Within r²SCAN, RhPt2Zn in No. 65 is found to have a mean ε2 over 800–2500 nm (interband only, no Drude term) of 47.
Zr2PTe in P63/mmc was studied in r²SCAN, where its mean ε2 over 800–2500 nm (interband only, no Drude term) equals 29.
Within r²SCAN, Fe3Ir4 in I4/mmm is found to have a mean ε2 over 800–2500 nm (interband only, no Drude term) of 74.
La2AlSb4 in No. 115 was studied in r2SCAN+rVV10, where its mean ε2 over 800–2500 nm (interband only, no Drude term) equals 16.
La2RhAgIn in No. 11 was studied in r²SCAN, where its mean ε2 over 800–2500 nm (interband only, no Drude term) equals 38.
Within r²SCAN, FeB-type YPt in No. 62 is found to have a mean ε2 over 800–2500 nm (interband only, no Drude term) of 32.
YNi2Sn2 in No. 12 was studied in r²SCAN, where its mean ε2 over 800–2500 nm (interband only, no Drude term) equals 24.
Within r²SCAN, Ag5Al in No. 10 is found to have a mean ε2 over 800–2500 nm (interband only, no Drude term) of 34.